HSE06 hybrid DFT gives a neutral vacant gallium site (Vac_Ga) (site 5 of 8) in monoclinic ordered GaP0.125As0.5Sb0.375 (Cm) (32 atoms per supercell) a theoretical HOMO-LUMO gap of 0.000 eV.